orthorhombic Co2Cs2O3 (No. 62) / PBE+U / cell volume V: 647.4 Å³ / number of atoms in the cell: 28